Li2Co(SO4)2 (P2_1/c, monoclinic), at 300 K; r2SCAN+U; median free path (heat carriers) 14 nm; median speed (heat carriers) 2.9 km/s; median lifetime (heat carriers) 4.4 ps
rubidium palladium fluoride Rb2PdF4 (P4/mmm, tetragonal), at 300 K; r2SCAN; median free path (heat carriers) 8.2 nm; median speed (heat carriers) 1.6 km/s; median lifetime (heat carriers) 4.8 ps